DFT results

Crystal & Space group & Theory & Result \\
\hline
Ag2V2O7 & C2/m & r2SCAN & unit cell volume (22 atoms) 323.4 Å³ \\
orthorhombic V2CoGa & #71 & PBEsol & volume of the unit cell 98.06 Å³; number of atoms in the cell 8 \\
cubic Cs2AgGaF6 & #225 & PBE & volume of the unit cell (Z = 4) 722.1 Å³ \\
monoclinic C9H9ClO3 & #4 & r²SCAN+D3(BJ) & unit cell volume (Z = 2) 436.4 Å³; volume per atom 9.918 Å³ \\
hexagonal Sr3CrSe5 & #193 & r2SCAN & conventional cell volume (18 atoms) 452.2 Å³; volume per atom 25.12 Å³ \\
tetragonal HfPt8 & #139 & r2SCAN & unit cell volume (18 atoms) 281.5 Å³ \\
tetragonal Ti6MoCo5 & #123 & r2SCAN & unit cell volume (12 atoms) 165.1 Å³ \\
cubic Cs3LuCl6 & #225 & r2SCAN & conventional cell volume 1572 Å³; number of formula units Z 4; volume per atom 39.31 Å³ \\
tetragonal ordered In0.6Al0.4P & #119 & GFN1-xTB (tight binding) & conventional cell volume (20 atoms) 487.5 Å³ \\
trigonal WVS2Se2 & #156 & HSE06+D3(BJ) & unit cell volume (Z = 1) 105.8 Å³ \\
monoclinic C18H16Se2 & #14 & r²SCAN+D3(BJ) & unit cell volume 739.2 Å³; number of atoms in the cell 72; volume per atom 10.27 Å³ \\
CuAgCdGeTe4 & I-4 & PBEsol & unit cell volume 472.1 Å³; number of atoms in the cell 16 \\